Simulation summary

Within r²SCAN, Mg14HfZn in P-6m2 is found to have an interband ε2 at 0.5 eV of 152, an interband ε2 at 0.75 eV of 118, an interband ε2 at 1 eV of 74, an interband ε2 at 1.25 eV of 48, an interband ε2 at 1.5 eV of 34 and an interband ε2 at 2 eV of 17.
ScHfFeCo in P4mm was studied in r²SCAN, where its interband ε2 at 0.5 eV equals 24, its interband ε2 at 0.75 eV equals 26, its interband ε2 at 1 eV equals 26, its interband ε2 at 1.25 eV equals 21, its interband ε2 at 1.5 eV equals 23 and its interband ε2 at 2 eV equals 20.
SrLa5Ag6 in Cmmm was studied in r²SCAN, where its interband ε2 at 3 eV equals 7.0 and its interband ε2 at 5 eV equals 7.9.
Within r²SCAN, ZrRuZn11 in C2/m is found to have an interband ε2 at 0.5 eV of 87, an interband ε2 at 0.75 eV of 63, an interband ε2 at 1 eV of 45, an interband ε2 at 1.25 eV of 36, an interband ε2 at 1.5 eV of 25 and an interband ε2 at 2 eV of 21.
Ti5Ru6In in Immm was studied in r²SCAN, where its interband ε2 at 3 eV equals 28 and its interband ε2 at 5 eV equals 12.
CaLaRhPt in Amm2 was studied in r²SCAN, where its interband ε2 at 0.5 eV equals 40, its interband ε2 at 0.75 eV equals 38, its interband ε2 at 1 eV equals 36, its interband ε2 at 1.25 eV equals 34, its interband ε2 at 1.5 eV equals 23 and its interband ε2 at 2 eV equals 22.
Cu2Au8Ge in Immm was studied in r²SCAN, where its interband ε2 at 0.5 eV equals 79, its interband ε2 at 0.75 eV equals 54, its interband ε2 at 1 eV equals 46, its interband ε2 at 1.25 eV equals 37, its interband ε2 at 1.5 eV equals 24 and its interband ε2 at 2 eV equals 14.
BaPt2B in Ima2 was studied in r²SCAN, where its interband ε2 at 3 eV equals 9.0 and its interband ε2 at 5 eV equals 6.2.